[HSE06] AlZrO2N (P63/mmc): unit cell volume (10 atoms) = 107.4 Å³, volume per atom = 10.74 Å³
[PBEsol] YPd4Cu2Si (R-3m): unit cell volume (hexagonal axes, 24 atoms) = 357.0 Å³, volume per atom = 14.87 Å³
[PBEsol] orthorhombic Pd3AgO6 (#65): unit cell volume = 226.0 Å³, number of formula units Z = 2, volume per atom = 11.30 Å³
[PBE0] triclinic Ba3La8AuF32 (#1): unit cell volume (Z = 1) = 645.5 Å³, volume per atom = 14.67 Å³